DFT results

CdZrSi2O7 in C2, -4.5% uniaxial strain along [100] / HSE06 / longest distance from Cd to its first shell of neighbours: 2.262 Å / mean transverse strain: 1.523 %